DFT results

P3_121 Te(10-10)/Pm-3m BaSnO3(100) heterointerface by r²SCAN+rVV10 with HSE06 band edges => valence-band edge of Te above that of BaSnO3 2.19 eV, conduction-band edge of Te above that of BaSnO3 0.0133 eV
PtCu2Al in P4/mmm by EAM (force field) (remark: doubtful: it relaxed to a cell whose proportions differ from the given one's by over 8%) => Voigt–Reuss–Hill shear modulus 36.23 GPa, Young's modulus E in the Hill approximation 99.21 GPa, single-crystal elastic constant C11 161.8 GPa, single-crystal elastic constant C12 105.8 GPa, single-crystal elastic constant C13 117.2 GPa, single-crystal elastic constant C33 135.9 GPa
Sr4Ga3Ge in Pmm2 by r2SCAN => E_form -0.56 eV atom⁻¹
TaVS5 in P-1 by PET-MAD-S 1.6 (machine-learned potential) => bulk modulus 60 GPa
(11-20)-oriented CuBe3AlO5 surface in P3m1 by r2SCAN => surface energy γ 1.54 J/m2
La12BiMg3Al5Se27 in P1 by r2SCAN => V/N 26.5 Å³ per atom
CsBaSiO3(OH) in P2_1 by r2SCAN => average net Bader charge per Cs atom 0.85 e, average net Bader charge per Ba atom 1.63 e, average net Bader charge per H atom 0.63 e, average net Bader charge per Si atom 3.29 e, average net Bader charge per O atom -1.60 e
Cu3(PO4)2 in P-1 by r2SCAN => E_form -1.67 eV atom⁻¹; vs experiment: formation enthalpy = -2231.4 kJ/mol (298 K)
CaZr4Pd5 in P4/mmm by r2SCAN => CIELAB lightness L* 75, colour parameter a* 4, colour coordinate b* 20, chroma C* 21
Na4FeCl6F in F-43m by r²SCAN+U+rVV10 => average net Bader charge per Na atom 0.88 e, average net Bader charge per Fe atom 1.73 e, average net Bader charge per Cl atom -0.73 e, average net Bader charge per F atom -0.89 e
W2N3Cl3 in Pm by rVV10 => lowest zone-center optical phonon frequency (negative if imaginary) -102.2 1/cm
La6Rh2IrTe3 in C2/m by r²SCAN+rVV10 => Drude plasma frequency 3.29 eV, rms Fermi velocity ⟨v_F²⟩^(1/2) 4.51 ×10⁵ m/s, ρλ 21.4 ×10⁻¹⁶ Ω m², minimum plasma energy ħω_p 3.16 eV, largest intraband plasma frequency 3.46 eV, ρ0λ along the best axis 18.7 ×10⁻¹⁶ Ω m²